Simulation summary

r2SCAN run on Mo3S3Br (space group R-3) finished: conventional cell volume (hexagonal axes) = 835.4 Å³, number of atoms in the cell = 42
r2SCAN+U run on MnF4 (space group I-42m) finished: volume of the conventional unit cell (20 atoms) = 257.0 Å³
LDA run on ordered Mg0.5Hg0.5O (space group R-3m) finished: cell volume (hexagonal axes) = 153.1 Å³, number of atoms in the cell = 12
HSE06 run on K3RbF8 (space group Immm) finished: volume of the unit cell = 428.8 Å³, number of formula units Z = 2